rubidium thallium iodide (RbTl3I4) (Cmmm, No. 65), neutral H_i defect, 32-atom supercell, elemental reference states / LDA (remark: doubtful: it includes the strain energy of another functional's geometry) / defect formation energy 1.82 eV
Zr4AuC2As (P-6m2) / r2SCAN / interband ε2 (3 eV) 15 / interband ε2 (5 eV) 8.2
Ce6Si4S17 (P-1, No. 2) / r2SCAN / calculated band gap 0.59 eV [observed: band gap 2.56 eV (triclinic)]
thallium calcium magnesium bromide (Tl2CaMgBr6) (R-3, No. 148) / r2SCAN+rVV10 / energy above hull 38 meV/atom / cohesive energy 3.33 eV/atom / density 5.09 g/cm³ / formation energy with spin-orbit coupling -1.527 eV/atom
YSb3Te6 (R3m, No. 160) / r2SCAN / volume 34.3 Å³ per atom
Ge2AsTe4 (C2/m, No. 12) / r2SCAN+rVV10 / plasma frequency 3.33 eV / rms Fermi velocity 6.16 ×10⁵ m/s / resistivity times mean free path 28.3 ×10⁻¹⁶ Ω m² / lowest plasma frequency 2.93 eV / highest plasma frequency 3.69 eV / resistivity times mean free path along best axis 23.7 ×10⁻¹⁶ Ω m²
ruthenium boride (RuB) (P-6m2, No. 187), biaxially strained by +2% in the (10-10) plane, cell otherwise fixed / PBEsol / calculated band gap 0.00 eV
PtIn2–4H-SiC (000-1) interface / r2SCAN / interface energy 1.71 J/m²